First-principles data

With PBEsol, we obtain for Cl4 Cu1 Rb2 (space group Cmce) a unit cell volume of 761.7 Å³, a number of formula units Z of 4 and a volume per atom of 27.20 Å³.

Calculations on CsNiO2 (space group Cmce) with r2SCAN+U yield a unit cell volume of 603.8 Å³, a number of atoms in the cell of 32 and a volume per atom of 18.87 Å³.

With r2SCAN, we obtain for tetragonal Rh<sub>2</sub>CoSb a unit cell volume of 116.6 Å³ and a number of formula units Z of 2.

Calculations on Al4 As5 In2 P1 (space group Cm) with PET-OMat-S (machine-learned potential) yield a unit cell volume (24 atoms) of 596.3 Å³.

Calculations on zeolite ABW-type LiZnAsO<sub>4</sub>·H<sub>2</sub>O with r2SCAN yield a unit cell volume (40 atoms) of 462.4 Å³.

With r2SCAN+U, we obtain for Ce2 O12 W3 (space group C2/c) a unit cell volume of 1016 Å³ and a number of atoms in the cell of 68.

Calculations on Ba1 Cd1 Ga1 (space group P-6m2) with r2SCAN+rVV10 yield a unit cell volume (3 atoms) of 90.24 Å³ and a volume per atom of 30.08 Å³.

Calculations on Fe1 Ir3 (space group Pm-3m) with SevenNet-l3i5 (machine-learned potential) yield a unit cell volume of 55.25 Å³ and a number of atoms in the cell of 4.

With r2SCAN, we obtain for Th2GeO6 (space group Ccce) a unit cell volume of 481.0 Å³, a number of atoms in the cell of 36 and a volume per atom of 13.36 Å³.

Calculations on B4 Co2 Mn1 (space group Immm) with HSE06 (remark: doubtful) yield a unit cell volume of 108.1 Å³, a number of formula units Z of 2 and a volume per atom of 7.721 Å³.

With SevenNet-0 (machine-learned potential), we obtain for Cl1 K1 a unit cell volume (Z = 4) of 258.7 Å³ and a volume per atom of 32.34 Å³.

Calculations on N2 Sb1 Th2 (space group I4/mmm) with PBEsol yield a unit cell volume of 219.2 Å³ and a number of formula units Z of 2.

Calculations on Ga1 Ge3 Ti2 (space group C2) with r2SCAN yield a unit cell volume of 190.9 Å³, a number of atoms in the cell of 12 and a volume per atom of 15.91 Å³.

With r2SCAN+SOC, we obtain for Al1 As2 Ga3 N2 (space group P3m1) a unit cell volume of 130.7 Å³ and a number of formula units Z of 1.

With PET-OMat-S (machine-learned potential), we obtain for Ag1 Al1 O2 (space group R3m) a unit cell volume (hexagonal axes, Z = 3) of 133.1 Å³.

Calculations on Cd2 Se1 Te1 (space group Pmn2<sub>1</sub>) with PBEsol yield a unit cell volume of 246.4 Å³ and a number of atoms in the cell of 8.

With PET-OMat-S (machine-learned potential), we obtain for Ge1 Ni3 Pd1 Si3 (space group Pm) a unit cell volume (Z = 1) of 106.0 Å³.

Calculations on Al3 Ni2 W1 (space group P4/mmm) with OFR2 yield a unit cell volume of 76.77 Å³, a number of formula units Z of 1 and a volume per atom of 12.80 Å³.

With MS-B86bl, we obtain for Ag2 Se3 Sn1 (space group Imm2) a unit cell volume (Z = 2) of 338.5 Å³.

With PBEsol, we obtain for Ca2MnBiO6 (space group C2/m) (remark: not the ground state) a unit cell volume of 245.9 Å³ and a number of formula units Z of 2.

Calculations on As1 In3 P1 Sb1 (space group P3m1) with r2SCAN+SOC yield a unit cell volume of 178.1 Å³ and a number of formula units Z of 1.

With r2SCAN, we obtain for Fe3 Ir2 Rh3 (space group Pmmm) a unit cell volume (Z = 1) of 107.3 Å³.

With HISS, we obtain for Mg2PtAl (space group P63/mmc) a unit cell volume of 140.9 Å³, a number of atoms in the cell of 8 and a volume per atom of 17.62 Å³.

With PET-MAD-S 1.6 (machine-learned potential), we obtain for C54 TiGe<sub>2</sub> a unit cell volume of 382.4 Å³ and a number of atoms in the cell of 24.

Calculations on O13 Te5 Y2 (space group P-1) with r2SCAN+rVV10 yield a unit cell volume (Z = 2) of 603.2 Å³ and a volume per atom of 15.08 Å³.

Calculations on Bi1 Cd1 Li1 (space group P4/nmm) with r2SCAN yield a unit cell volume (6 atoms) of 142.4 Å³.

With PBE+D3, we obtain for As1 In2 P1 (space group P-4m2) a unit cell volume of 109.4 Å³, a number of formula units Z of 1 and a volume per atom of 27.36 Å³.

Calculations on Y5W2O12 (space group C2/m) with r2SCAN+rVV10 yield a unit cell volume of 498.6 Å³, a number of atoms in the cell of 38 and a volume per atom of 13.12 Å³.

Calculations on As1 Au1 Cu2 Se4 (space group I-42m) with HSE03 yield a unit cell volume (Z = 2) of 365.4 Å³.

Calculations on Bi5SbSe3Te6 (space group Cm) with rVV10 yield a unit cell volume of 1020 Å³ and a number of formula units Z of 2.

Calculations on Al1 O4 Pt1 (space group P-42<sub>1</sub>m) with PBEsol yield a unit cell volume (12 atoms) of 118.2 Å³.

With MACE-MPA-0 (machine-learned potential), we obtain for Ge1 O6 Sn2 Zn1 (space group R3) a unit cell volume (hexagonal axes, Z = 3) of 376.7 Å³ and a volume per atom of 12.56 Å³.